Calculated properties

Within HSE06, K2TiO2(O2) (Cc) is found to have a net moment of 0.00 μB/formula unit. Within r²SCAN+U, Co2WCl7 (Pm) (remark: the magnetic order is undecided) is found to have a net moment of 6.0 μB/formula unit. RbAlSi3O8 (P-1) was studied in r2SCAN, where its net moment equals 0.00 μB/formula unit. PrBi6Te (Pm) was studied in r2SCAN (remark: 4f moments left out), where its net moment equals 0.00 μB/formula unit. Within BEEF-vdW, FePd8 (I4/mmm) is found to have a net moment of 5.91 μB/formula unit. Within LDA, FeNi2HgN (P4/mmm) (remark: another spin order may be lower) is found to have a net moment of 2.08 μB/formula unit. Within SCAN, KNbN2 (I-42d) is found to have a net moment of 0.00 μB/formula unit. Na3ScO3 (R-3c) was studied in r2SCAN, where its net moment equals 0.00 μB/formula unit. Within PBEsol, Fe5Pt3Ni2 (P4/mmm) (remark: another spin order may be lower) is found to have a net moment of 16.01 μB/formula unit. Bi2GeTe4 (R-3m) was studied in optB86b-vdW, where its net moment equals 0.00 μB/formula unit. ZrRh3B (Pm-3m) was studied in r2SCAN, where its net moment equals 0.00 μB/formula unit. LiPd (Pnma) was studied in r2SCAN, where its net moment equals 0.00 μB/formula unit. Within r2SCAN, Mg5Sn(CN2)6 (P-3m1) is found to have a net moment of 0.00 μB/formula unit. KCaSiH3Br2 (Pna2_1) was studied in HSE06, where its net moment equals 0.00 μB/formula unit. Mn5In2N5 (I4/mmm) was studied in r2SCAN, where its net moment equals 0.00 μB/formula unit. TlMnInCl4 (P2_1/m) was studied in r²SCAN+U+rVV10, where its net moment equals 0.00 μB/formula unit. Within HSEsol, K40Cu7AsO16Se8 (Fmm2) is found to have a net moment of 0.00 μB/formula unit. Li5InO4 (Pmmn) was studied in HSE06, where its net moment equals 0.00 μB/formula unit. Within r2SCAN, IrWO6 (P2_1/c) is found to have a net moment of 0.00 μB/formula unit. Within r2SCAN, ScZrC (R3) is found to have a net moment of 0.00 μB/formula unit. AcAgOS (P4/nmm) was studied in r2SCAN, where its net moment equals 0.00 μB/formula unit. GdLuSeS (R3m) was studied in r2SCAN, where its net moment equals 0.00 μB/formula unit. KNbWO6 (F-43m) was studied in r²SCAN+U, where its net moment equals 0.00 μB/formula unit. ScInTe2 (R-3m) was studied in r2SCAN, where its net moment equals 0.00 μB/formula unit. Within PBEsol, La3Pd3Zn8 (Immm) is found to have a net moment of 0.00 μB/formula unit. Within r²SCAN+rVV10, NaHoCl4 (P-1) (remark: 4f moments left out) is found to have a net moment of 0.00 μB/formula unit. Within rMS-RPBEl, TaCo6Cu (P4/mmm) (remark: another spin order may be lower) is found to have a net moment of 7.49 μB/formula unit. calcite-type nickelous carbonate was studied in r2SCAN (remark: in its own antiferromagnetic order), where its net moment equals 0.00 μB/formula unit. Within r2SCAN, KSiBO4 (P312) is found to have a net moment of 0.00 μB/formula unit. KP2 (Cmcm) was studied in r²SCAN+rVV10, where its net moment equals 0.00 μB/formula unit. MgLu2IrO6 (R-3) was studied in HSE06 (remark: another spin order may be lower), where its net moment equals 1.0 μB/formula unit. Within r2SCAN, Gd12Al17Si3O45N3 (P1) (remark: the magnetic order is undecided) is found to have a net moment of 14.00 μB/formula unit.